AlSiAsO5 (C2/m); DFT (r2SCAN); unit cell volume (32 atoms) 428.8 Å³; volume per atom 13.40 Å³
Sn2Sb2Se5 (No. 8); MACE-MPA-0 (machine-learned potential); volume of the conventional unit cell (18 atoms) 534.1 Å³
SrNi2Ge (No. 166); PET-OMat-S (machine-learned potential); cell volume V (hexagonal axes, Z = 3) 232.7 Å³
IrAl5 (No. 47); DFT (PBEsol); unit cell volume 89.78 Å³; number of formula units Z 1; volume per atom 14.96 Å³
Rh3In (No. 194); DFT (PBEsol); cell volume V (Z = 2) 119.8 Å³
Ca2Ni2Ge (No. 15); DFT (r2SCAN); volume of the unit cell (Z = 4) 377.4 Å³; volume per atom 18.87 Å³
CsTaCl6 (C2/c); DFT (r2SCAN); unit cell volume (Z = 4) 963.8 Å³
Pt8GeSi7 (No. 6); DFT (PBE); unit-cell volume 249.1 Å³; number of formula units Z 1
Y2GaTe (No. 166); optB88-vdW; unit-cell volume (hexagonal axes, Z = 3) 331.5 Å³
Ba4MgO5 (I4/m); rSCAN; conventional cell volume (20 atoms) 373.1 Å³; volume per atom 18.66 Å³
BiUO4 (No. 166); r2SCAN+U; unit cell volume (hexagonal axes, 18 atoms) 245.7 Å³
V6Ga2C (I4/mmm); DFT-LDA; conventional cell volume (Z = 2) 220.2 Å³; volume per atom 12.23 Å³
Co4Ni2Cu11 (No. 166); DFT (r2SCAN); cell volume V (hexagonal axes, 51 atoms) 570.2 Å³
theta-TaN (P-6m2); MS-B86bl; conventional cell volume (2 atoms) 21.56 Å³
CoPtSe4 (C2/m); r2SCAN+rVV10; cell volume 229.4 Å³; number of formula units Z 2
GeAsSe (No. 52); PET-OMAD-S+D3(BJ) (machine-learned potential); volume of the conventional unit cell (Z = 8) 555.8 Å³
RuN3F2 (No. 12); r2SCAN+rVV10; unit cell volume 344.6 Å³; number of formula units Z 4; volume per atom 14.36 Å³
NiAgCu4Al2 (No. 160); DFT (PBE); volume of the unit cell (hexagonal axes) 315.2 Å³; number of atoms in the cell 24; volume per atom 13.13 Å³
ordered MoSi0.5Ge0.5 (No. 65); DFT (PBEsol); unit cell volume (8 atoms) 117.4 Å³
Zr6Pd5Au (No. 12); DFT (r2SCAN); unit cell volume (24 atoms) 443.5 Å³
Bi12O16(AsO4) (No. 197); r2SCAN+rVV10; volume of the conventional unit cell 1057 Å³; number of atoms in the cell 66; volume per atom 16.01 Å³
Lu5Ni2Sb (No. 140); DFT (r2SCAN); unit-cell volume 715.8 Å³; number of atoms in the cell 32; volume per atom 22.37 Å³
CoW2Ge3Si3 (No. 107); DFT (r2SCAN); cell volume (Z = 2) 246.8 Å³
Ru2NiGe2Si (No. 156); MACE-MPA-0 (machine-learned potential); volume of the conventional unit cell 79.24 Å³; number of formula units Z 1